Computed values

We ran MACE-MPA-0 (machine-learned potential) on orthorhombic InAuAg2 (Imm2, no. 44) and found that its unit-cell volume (Z = 4) is 302.7 Å³. We ran MACE-MPA-0 (machine-learned potential) on orthorhombic Al2CuNi (Imm2, no. 44) and found that its volume of the conventional unit cell is 103.3 Å³, its number of formula units Z is 2 and its volume per atom is 12.91 Å³. When tetragonal SrSnO3 (I4/mcm) is calculated with HSE06 hybrid DFT, the volume of the conventional unit cell is 263.6 Å³ and the number of formula units Z is 4. We ran r²SCAN+U on Cu2VO3 (P-3) and found that its unit cell volume is 612.0 Å³, its number of atoms in the cell is 60 and its volume per atom is 10.20 Å³.